Calculated properties

## LiLa₂VO₆ (P-1)
r2SCAN results
elastic constant C24: -7.6 GPa
elastic constant C25: 0.9 GPa
elastic constant C26: 8.8 GPa
elastic constant C34: -3.8 GPa
elastic constant C35: 3.7 GPa
elastic constant C36: 6.6 GPa

## EuIn (P4/mmm)
r2SCAN results
elastic constant C11: 48.5 GPa
elastic constant C12: 30.9 GPa
elastic constant C13: 32.0 GPa
elastic constant C33: 49.4 GPa
elastic constant C44: 36.8 GPa
elastic constant C66: 35.9 GPa

## CrTi₄N₅ (I4/mmm)
r2SCAN results
elastic constant C11: 546 GPa
elastic constant C12: 185 GPa
elastic constant C13: 125 GPa
elastic constant C33: 624 GPa
elastic constant C44: 170 GPa
elastic constant C66: 230 GPa

## RhCu₆ (R-3m)
r2SCAN results
remark: elastically unstable
elastic constant C11: 287 GPa
elastic constant C12: 136 GPa
elastic constant C13: 99.8 GPa
elastic constant C33: 324 GPa
elastic constant C44: 31.8 GPa
elastic constant C14: 53.6 GPa

## C₁₄H₁₄MnN₁₀ (P-1)
r2SCAN+rVV10 results
elastic constant C11: 30.8 GPa
elastic constant C12: 10.9 GPa
elastic constant C13: 18.5 GPa
elastic constant C22: 21.4 GPa
elastic constant C23: 11.4 GPa
elastic constant C33: 28.1 GPa

## Mg5Au4Ga4 (I4/m)
r2SCAN results
elastic constant C11: 102 GPa
elastic constant C12: 71.7 GPa
elastic constant C13: 64.8 GPa
elastic constant C33: 102 GPa
elastic constant C44: 18.6 GPa
elastic constant C66: 13.6 GPa

## Ce₂H₂BrCl₃ (P3m1)
r2SCAN+rVV10 results
elastic constant C11: 96.1 GPa
elastic constant C12: 22.7 GPa
elastic constant C13: 8.5 GPa
elastic constant C33: 25.8 GPa
elastic constant C44: 7.4 GPa
elastic constant C14: -0.1 GPa

## KCu₂H₃Se₂O₁₀ (C2/m)
r2SCAN results
elastic constant C44: 31.8 GPa
elastic constant C55: 36.8 GPa
elastic constant C66: 23.6 GPa
elastic constant C15: 21.9 GPa
elastic constant C25: -1.9 GPa
elastic constant C35: 3.3 GPa

## Zn3Se2S (Cc)
r2SCAN results
elastic constant C46: -11.6 GPa

## La₄PtTe₂S (P2/m)
r2SCAN+rVV10 results
elastic constant C46: 8.8 GPa

## NaYP₂S₆ (P-1)
r2SCAN results
elastic constant C11: 50.6 GPa
elastic constant C12: 14.4 GPa
elastic constant C13: 16.5 GPa
elastic constant C22: 51.7 GPa
elastic constant C23: 24.2 GPa
elastic constant C33: 59.0 GPa

## Y₆SbP₄ (Cmcm)
r2SCAN results
elastic constant C44: 40.1 GPa
elastic constant C55: 48.4 GPa
elastic constant C66: 67.9 GPa

## La(H2PO2)3·H2O (P-1)
r2SCAN+rVV10 results
elastic constant C24: 0.1 GPa
elastic constant C25: -1.7 GPa
elastic constant C26: 8.0 GPa
elastic constant C34: 1.4 GPa
elastic constant C35: -4.0 GPa
elastic constant C36: -6.0 GPa

## Ca₂ScPt₂ (C2/c)
r2SCAN results
elastic constant C46: 1.3 GPa

## ordered Mg₀.₂₅Zn₀.₇₅O (Pmn2₁)
r2SCAN results
elastic constant C11: 207 GPa
elastic constant C12: 121 GPa
elastic constant C13: 107 GPa
elastic constant C22: 206 GPa
elastic constant C23: 107 GPa
elastic constant C33: 204 GPa

## KEuP₄O₁₂ (P2₁)
r2SCAN results
elastic constant C11: 95.0 GPa
elastic constant C12: 16.8 GPa
elastic constant C13: 36.5 GPa
elastic constant C22: 90.8 GPa
elastic constant C23: 30.4 GPa
elastic constant C33: 106 GPa